When WO2 [P42/mnm] is calculated with r2SCAN+U, the unit cell volume (6 atoms) is 70.08 Å³.
When As1 Se1 U1 [P4/nmm, tetragonal] is calculated with DFT-PBEsol, the volume of the unit cell is 125.4 Å³ and the number of atoms in the cell is 6.
When Si2TeS [Pmc21] is calculated with DFT-r2SCAN, the unit-cell volume is 181.0 Å³, the number of formula units Z is 2 and the volume per atom is 22.63 Å³.
When Ge1 Sc1 Se3 [P3̄1m, trigonal] is calculated with r2SCAN+rVV10, the unit cell volume is 250.3 Å³ and the number of formula units Z is 2.
We ran r2SCAN+rVV10 on Ba9 Ge4 O1 [I4/m, tetragonal] and found that its volume of the unit cell is 994.3 Å³ and its number of formula units Z is 2.
We ran DFT-r2SCAN on Ni1 O4 Sr2 [Fd3̄m, cubic] and found that its cell volume V (56 atoms) is 853.4 Å³.
We ran DFT-PBE on A-site-ordered perovskite LaMn₃Cr₄O₁₂ and found that its volume of the conventional unit cell is 409.2 Å³ and its number of atoms in the cell is 40.
When La2 Pb1 Pd2 [P4/mbm, tetragonal] is calculated with DFT-r2SCAN, the unit cell volume (10 atoms) is 253.0 Å³.
When Al1 Li1 S2 [P3m1, trigonal] is calculated with MACE-MPA-0 (machine-learned potential), the unit cell volume (4 atoms) is 80.38 Å³ and the volume per atom is 20.09 Å³.
We ran PET-MAD-S 1.6 (machine-learned potential) on Al2 S3 [Imm2, orthorhombic] and found that its conventional cell volume is 218.4 Å³, its number of formula units Z is 2 and its volume per atom is 21.84 Å³.
When Ge2 La1 Si1 Zn1 [I4mm, tetragonal] is calculated with DFT-r2SCAN, the volume of the conventional unit cell (Z = 2) is 202.1 Å³.
When Ca32 Mn1 N32 Ti7 [P1, triclinic] is calculated with r2SCANh, the unit cell volume is 1118 Å³ and the number of formula units Z is 1.